Simulation summary

Q: What does PBEsol+DMFT at 600 K with a fixed double counting give for lanthanum iron silicide (LaFe2Si2) (space group I4/mmm) (double counting: fixed, kelvin: 600)?
A: The relative DMFT spectral weight of the magnetic ions at the poorer gap edge (taken as 0 for no gap or a gap set by a wide band) is 0.0 %.

Task: estimate the PBEsol+DMFT at 600 K with no U on the anions and a fixed double counting result for nickel platinum oxide (NiPtO2) (space group R-3m) (double counting: fixed, kelvin: 600).
Answer: relative DMFT spectral weight of the magnetic ions at the poorer gap edge (taken as 0 for no gap or a gap set by a wide band) 0.0 %

Task: estimate the PBEsol+DMFT at 600 K result for NiO (space group Fm-3m) (double counting: following, kelvin: 600).
Answer: relative DMFT spectral weight of the magnetic ions at the poorer gap edge (taken as 0 for no gap or a gap set by a wide band) 0.0 %

Q: What does PBEsol+DMFT at 600 K give for cubic perovskite BaMoO3 (space group Pm-3m) (double counting: following, kelvin: 600)?
A: The relative DMFT spectral weight of the magnetic ions at the poorer gap edge (taken as 0 for no gap or a gap set by a wide band) is 0.0 %.

Task: estimate the PBEsol+DMFT at 600 K with a fixed double counting result for filled skutterudite BaFe4Sb12.
Answer: relative DMFT spectral weight of the magnetic ions at the poorer gap edge (taken as 0 for no gap or a gap set by a wide band) 0.0 %

Q: What does PBEsol+DMFT at 600 K give for V2OCl2 (space group Fddd) (double counting: following, kelvin: 600)?
A: The relative DMFT spectral weight of the magnetic ions at the poorer gap edge (taken as 0 for no gap or a gap set by a wide band) is 89 %.

Q: What does PBEsol+DMFT at 600 K give for Li2CrSiO4 (space group P-42c) (double counting: following, kelvin: 600)?
A: The relative DMFT spectral weight of the magnetic ions at the poorer gap edge (taken as 0 for no gap or a gap set by a wide band) is 79 %.

Task: estimate the PBEsol+DMFT at 600 K with a fixed double counting result for cobalt platinum sulfide (CoPt2S4) (space group Fd-3m) (double counting: fixed, kelvin: 600).
Answer: relative DMFT spectral weight of the magnetic ions at the poorer gap edge (taken as 0 for no gap or a gap set by a wide band) 0.0 %

Q: What does PBEsol+DMFT at 600 K with a fixed double counting give for intermetallic VFe2 (space group I4/mmm) (double counting: fixed, kelvin: 600)?
A: The relative DMFT spectral weight of the magnetic ions at the poorer gap edge (taken as 0 for no gap or a gap set by a wide band) is 0.0 %.

Q: What does PBEsol+DMFT at 1200 K give for Na2CoCl4 (space group Fd-3m) (double counting: following, kelvin: 1200)?
A: The relative DMFT spectral weight of the magnetic ions at the poorer gap edge (taken as 0 for no gap or a gap set by a wide band) is 67 %.

Task: estimate the PBEsol+DMFT at 600 K with a fixed double counting result for Hf2FeSi2 (space group Immm) (double counting: fixed, kelvin: 600).
Answer: relative DMFT spectral weight of the magnetic ions at the poorer gap edge (taken as 0 for no gap or a gap set by a wide band) 0.0 % and mean persistent Fe moment (DMFT) 0.5 μ_B

Task: estimate the PBEsol+DMFT at 600 K with a fixed double counting result for thallium manganese selenide (TlMnSe2) (space group P63/mmc) (double counting: fixed, kelvin: 600).
Answer: relative DMFT spectral weight of the magnetic ions at the poorer gap edge (taken as 0 for no gap or a gap set by a wide band) 0.0 %

Task: estimate the PBEsol+DMFT at 600 K with a fixed double counting result for intermetallic V2Co10PdPt3 (space group Pmm2) (double counting: fixed, kelvin: 600).
Answer: relative DMFT spectral weight of the magnetic ions at the poorer gap edge (taken as 0 for no gap or a gap set by a wide band) 0.0 %

Task: estimate the PBEsol+DMFT at 600 K result for Ni2Pd4CuZn (space group I4/mmm) (double counting: following, kelvin: 600).
Answer: relative DMFT spectral weight of the magnetic ions at the poorer gap edge (taken as 0 for no gap or a gap set by a wide band) 0.0 %

Q: What does PBEsol+DMFT at 600 K give for InCrO3 (space group Pnma)?
A: The relative DMFT spectral weight of the magnetic ions at the poorer gap edge (taken as 0 for no gap or a gap set by a wide band) is 0.0 % and the mean persistent Cr moment (DMFT) is 2.9 μ_B.

Q: What does PBEsol+DMFT at 600 K with a fixed double counting give for double perovskite barium ferromolybdate (space group Fm-3m) (double counting: fixed, kelvin: 600)?
A: The relative DMFT spectral weight of the magnetic ions at the poorer gap edge (taken as 0 for no gap or a gap set by a wide band) is 8 %.